Simulation summary

According to HSE06, tetragonal Be1 Cu1 Li1 O4 Si1 in I-4 has a calculated energy gap of 3.50 eV.

According to PET-OMAD-S (machine-learned potential), monoclinic As1 Cl3 Hg3 in Pm (remark: without LO-TO splitting) has a highest phonon wavenumber at q = 0 (without LO–TO splitting) of 262 1/cm.

At the r²SCAN level, a neutral B vacancy (V_B) in orthorhombic B3 C2 Y2 in Cmmm (site 4j at 0 0.28 0.5, B-rich) shows a formation energy E_f of 2.46 eV.

At the r2SCAN+rVV10 level, wurtzite CdTe in P63mc shows a 298 K rms displacement ⟨u_c²⟩^(1/2) of cadmium atoms of 0.157 Å, a Cd RMS displacement ⊥ c at 298 K of 0.160 Å, a 298 K rms displacement ⟨u_c²⟩^(1/2) of tellurium atoms of 0.133 Å and a Te RMS displacement ⊥ c at 298 K of 0.138 Å.

At the LDA level, monoclinic C3 Nb2 W2 in C2/m shows an average DOS within approximately ±0.2 eV of the Fermi level of 0.415 states/eV per atom.

According to r2SCAN+rVV10 with HSE06 band edges, Au (111) (Fm-3m) on top of AlSb (110) (F-43m), lattice match 3 (remark: this method failed a lab check: a barrier's change between two metals on one substrate) has a Schottky barrier Φn of 1.06 eV and a Schottky barrier Φp of 0.493 eV. As measured, Au on AlSb has a Schottky barrier for electrons of 1.08 eV (n-type) and a Schottky barrier for holes of 0.55 eV (300 K).

According to HSE06, L12 TiIr₃ in Pm-3m (at 4 GPa) has an average DOS within approximately ±0.2 eV of the Fermi level of 0.480 states/eV per atom and an average vF of 5.806 10⁵ m/s.

At the r2SCAN+SOC level, trigonal Fe1 Ge1 O6 Sb1 in P-31c shows a magnetocrystalline anisotropy constant of -0.33 MJ/m³ and a magnetic anisotropy energy (MAE) of -0.19 meV per magnetic atom.

According to r2SCAN+rVV10 shifted to the HSE06 gap, C13H8Br2INO in P-1 has a refractive index at 589 nm for light polarized at 35° to a of 1.68, a principal refractive index at 589 nm (29° from b) of 2.10 and a refractive index at 33° from [001] at a wavelength of 589 nm of 2.75.

At the optB86b-vdW level, monoclinic Au1 I3 Rb1 in C2/m shows an E_f of -0.67 eV atom⁻¹.

According to r²SCAN, hexagonal Co3 Si1 Ti2 in P6₃/mmc has an average DOS within approximately ±0.4 eV of the Fermi level of 0.956 states/eV per atom.

At the r²SCAN level, Ca3Mg7In4 in C2/m shows a real part ε1 of the complex permittivity for 633 nm light of -9.5 and an imaginary part of the dielectric function at 633 nm of 20.

According to r2SCAN+rVV10, triclinic C₁₈H₁₄N₄O₂S in P-1 has an E_hull of 318 meV per atom, an atomization energy per atom of 5.11 eV atom⁻¹ and a calculated density of 1.51 g/cm³.

At the r²SCAN level, orthorhombic Eu1 F4 H2 in Fddd shows a shortest H–F distance of 1.14 Å and a shortest Eu–F distance of 2.51 Å.

At the r2SCAN with HSE06 band edges level, a Mg-on-In antisite (Mg_In) in tetragonal Cu1 In1 Mg2 S4 in I-42m (remark: further charges may be stable) shows a zero-phonon line energy E_ZPL for capture of an electron by the defect with charge 0 of 1.75 eV, a Franck-Condon shift dFC for capture of an electron by a center of charge 0 of 0.15 eV, a luminescence band maximum for radiative capture of an electron by the defect with charge 0 of 1.60 eV and a luminescence band width at 300 K for capture of an electron by the defect with charge 0 of 0.21 eV.

According to r2SCAN+U, Ba2MnTaO6 in I4/mmm has a volume of 13.5 Å3/atom.

According to r²SCAN, tetragonal Au2 Fe1 Sb1 in I4/mmm (remark: not the ground state; without LO-TO splitting) has a highest phonon wavenumber at q = 0 (without LO–TO splitting) of 124 1/cm.

According to MGGAC, a rhombohedral Ir1 Pt1(10-11) slab in R-3m (7.1 Å film) has an average DOS within approximately ±0.2 eV of the Fermi level of 1.244 states/eV per atom.

According to SevenNet-0 (machine-learned potential), tetragonal Ag1 Cd1 Cu1 Se4 Si1 in I-4 (+3.6% uniaxial strain along [110], other dimensions held) has a lowest zone-center optical phonon frequency (negative if imaginary) of 38.87 1/cm.

According to r²SCAN, monoclinic C2 Gd1 Li1 N4 in P2₁/m has an absolute value of eQV_zz/h at the gadolinium nucleus of 387 MHz and a highest Gd NQR frequency of 199 MHz.

At the r²SCAN level, spinel MgAl₂S₄ shows a B0 of 87 GPa.

According to r2SCAN+rVV10, rhombohedral Co1 I12 Tb7 in R-3 (remark: without LO-TO splitting) has a highest phonon wavenumber at q = 0 (without LO–TO splitting) of 255 1/cm.

At the r2SCAN+SOC level, C13H15N3O3 in Cc shows a r2SCAN+SOC band gap of 3.48 eV.

According to r2SCAN+rVV10, UHBrCl in R3m has an energy per unit area required to peel a layer from the bulk of 13.5 meV Å⁻², an E_exf of 46 meV per atom and a work function difference ΔΦ between the two faces of the monolayer of 0.19 eV.

At the r²SCAN level, Ca4Ta2O9 in P-3c1 shows a mean on-site interatomic force constant (IFC) for Ca of 149 N/m, a mean on-site interatomic force constant (IFC) for Ta of 557 N/m and a mean on-site interatomic force constant (IFC) for O of 204 N/m.

According to HSE06, ZrAg2 in I4/mmm has an E_f of -0.02 eV atom⁻¹.

At the r²SCAN level, tetragonal Al1 In1 Y6 in P4/mmm shows an Y 4d contribution to N(EF) in states per eV per Y atom of 0.80, an In 5s contribution to N(EF) in states per eV per In atom of 0.004, an In 5p contribution to N(EF) in states per eV per In atom of 0.16 and an Al 3p contribution to N(EF) in states per eV per Al atom of 0.18.

According to r2SCAN+rVV10, monoclinic F4 Tl1 in C2/m has an E_hull of 127 meV per atom, an atomization energy per atom of 2.72 eV atom⁻¹, a calculated density of 6.04 g/cm³ and a spin-orbit-corrected formation energy per atom of -1.517 eV atom⁻¹.

According to GFN1-xTB (tight binding), Ge7Si in P-43m has a modulus of rigidity (Hill average) of 33.85 GPa, a VRH Young's modulus of 87.39 GPa, a C11 of 104.5 GPa, a C12 of 52.23 GPa and a C44 of 40.24 GPa.

At the r²SCAN level, Sc2Rh4Ga3 in C2/m shows a wavelength of the dip in R(λ) of 460 nm and a reflectance at the local minimum of the reflection spectrum of 44 %.

At the r2SCAN+rVV10 level, rhombohedral Hf1 K3 Sc3 Te8 in R-3m shows a shortest Hf–Te distance of 2.92 Å, a shortest Sc–Te distance of 2.93 Å and a shortest K–Te distance of 3.45 Å.

According to r²SCAN, monoclinic Ba1 In2 O14 P4 in C2/c (at 300 K) has a percentage ratio of third-order to harmonic forces under classical thermal sampling of 13, a four-phonon share of heat-carrying phonon scattering in per cent of 12 and a percentage of κ_lat carried by phonon coherences of 35.